formula; symmetry; functional; remark; result
Sr₂OI₃; C2/m, monoclinic; r²SCAN+rVV10; -; "cell volume 838.6 Å³; number of atoms in the cell 24"
SrPdAl2; Cmcm; r²SCAN; -; cell volume (Z = 4) 360.5 Å³
Li₆Ir₂Sn; P6/mmm, hexagonal; r²SCAN; -; "volume of the unit cell 129.2 Å³; number of atoms in the cell 9"
CoW₃; Fm3̄m, cubic; AM05; -; "unit cell volume (16 atoms) 230.8 Å³; volume per atom 14.43 Å³"
Hg₇Cu; Cmmm, orthorhombic; r²SCAN; -; "cell volume V 366.8 Å³; number of formula units Z 2; volume per atom 22.93 Å³"
Ba₂CaGaTe₅; Cmc2₁, orthorhombic; r²SCAN+rVV10; -; "unit cell volume 1275 Å³; number of formula units Z 4"
ZnInAlO₄; Cmcm, orthorhombic; HSE; -; volume of the unit cell (Z = 4) 322.3 Å³
HfTiN; Pmn2₁, orthorhombic; PET-OMAD-S (machine-learned potential); -; cell volume (6 atoms) 80.97 Å³
MgCu2-type cerium dialuminide; -; RPBE; -; "cell volume 517.0 Å³; number of atoms in the cell 24; volume per atom 21.54 Å³"
Ti₄As₄Te₃Se; C2, monoclinic; GGA-PBEsol; doubtful: it relaxed to a cell whose proportions differ from the given one's by over 8%; "unit cell volume 456.2 Å³; number of formula units Z 2"
LuHfSbO₆; P321, trigonal; r²SCANh; -; "cell volume 336.4 Å³; number of atoms in the cell 27"
Ga₂CuAgO₄; P6̄m2, hexagonal; GGA-PBEsol; -; "unit cell volume 91.49 Å³; number of formula units Z 1; volume per atom 11.44 Å³"
Y₂CrN; R3̄m, rhombohedral; r²SCAN; -; "volume of the conventional unit cell (hexagonal axes, 12 atoms) 245.3 Å³; volume per atom 20.45 Å³"
Ba₃SrZnCd; Amm2, orthorhombic; r²SCAN+SOC; -; "conventional cell volume 525.7 Å³; number of atoms in the cell 12"
In7P2As2Sb3; R3m; HSE; -; "conventional cell volume (hexagonal axes, Z = 3) 1275 Å³; volume per atom 30.37 Å³"
Ni2GeSi; Pmn21; GGA-PBE; -; unit cell volume (8 atoms) 103.8 Å³